Task: estimate the r2SCAN+rVV10 with HSE06 band edges result for interstitial O in PdGeO4 (C2/m) (in equilibrium with the phases into which the crystal would decompose).
Answer: formation energy with Fermi level in mid gap 2.08 eV

Q: What does r2SCAN with HSE06 band edges give for the point defect V_O in lithium niobite (LiNbO2) (under the most favorable growth conditions for the defect)?
A: The formation energy with Fermi level in mid gap is 0.95 eV.

Task: estimate the r2SCAN with HSE06 band edges result for the point defect Cl_O in Ti3WP6O24 (R3) (9b site (0.18, 0.72, 0.83), under growth conditions most favorable to the defect) (remark: further charges may be stable).
Answer: formation energy with Fermi level in mid gap 0.87 eV

Q: What does r2SCAN with HSE06 band edges give for the point defect S_N in calcium vanadium nitride (Ca3VN3) (Cmcm) (Wyckoff position 8g (0.19, 0.62, 0.25), chemical potential limit giving the lowest defect formation energy)?
A: The formation energy with Fermi level in mid gap is 1.88 eV.

Task: estimate the r2SCAN with HSE06 band edges result for P on As's site in CdSiAsP (Cc) (in the growth that favours it most).
Answer: formation energy with Fermi level in mid gap 0.03 eV

Q: What does r2SCAN with HSE06 band edges give for the point defect Pt_Mg in magnesium platinum oxide (Mg2Pt3O8) (C2/m) (equilibrated with the crystal's decomposition phases)?
A: The formation energy with Fermi level in mid gap is 2.19 eV.

Q: What does r2SCAN+rVV10 with HSE06 band edges give for the point defect S_N in C14H10Br2Cu2N4 (C2/c) (Wyckoff site 8f, x = 0.07, y = 0.27, z = 0.09, chemical potentials fixed by the decomposition phases) (remark: further charges may be stable)?
A: The formation energy with Fermi level in mid gap is 1.97 eV.

Task: estimate the r2SCAN with HSE06 band edges result for the point defect Al_Be in BeSiAsP (Cc) (under the most favorable growth conditions for the defect).
Answer: formation energy with Fermi level in mid gap 0.45 eV

Task: estimate the r2SCAN with HSE06 band edges result for the point defect Sc_Hf in copper scandium hafnium sulfide (CuScHfS4) (Imma) (under the most favorable growth conditions for the defect).
Answer: formation energy with Fermi level in mid gap 0.12 eV

Q: What does r2SCAN+rVV10 with HSE06 band edges give for the point defect Te_Bi in BiSb3Te6 (Cm) (under the most favorable growth conditions for the defect)?
A: The formation energy with Fermi level in mid gap is 0.62 eV.

Task: estimate the r2SCAN with HSE06 band edges result for the point defect Al_Zn in copper zinc gallium selenide (CuZnGaSe3) (Cm) (under the most favorable growth conditions for the defect).
Answer: formation energy with Fermi level in mid gap 0.36 eV

Task: estimate the r2SCAN+rVV10 with HSE06 band edges result for the point defect V_Sn in SnAg2Te2Se (Cmc21) (under the most favorable growth conditions for the defect).
Answer: formation energy with Fermi level in mid gap 0.96 eV

Q: What does r2SCAN with HSE06 band edges give for the point defect H_i in indium gallium oxide (InGa3O6) (Cm) (under the most favorable growth conditions for the defect) (remark: The perfect crystal gains by a distortion that a defect or a carrier set off in another calculation, so it is probably unstable at 0 K, and these numbers are for the undistorted form)?
A: The formation energy with Fermi level in mid gap is -0.47 eV.

Task: estimate the r2SCAN with HSE06 band edges result for the point defect V_Si in MgCa2BaSi2O8 (P-3) (under the most favorable growth conditions for the defect).
Answer: formation energy with Fermi level in mid gap 3.61 eV

Task: estimate the r2SCAN+rVV10 with HSE06 band edges result for Ge vacancy in Ge4Te3Se (R3m) (site 9b at 0.16 0.84 0.33, in the growth that favours it most) (remark: Its formation energy is below zero at every Fermi level, so either the crystal takes up this defect in bulk, or a competing phase that would limit it isn't listed).
Answer: formation energy with Fermi level in mid gap -1.00 eV

Task: estimate the r2SCAN+rVV10 with HSE06 band edges result for the point defect H_i in niobium selenide (Nb2Se9) (P-1) (under the most favorable growth conditions for the defect).
Answer: formation energy with Fermi level in mid gap 0.90 eV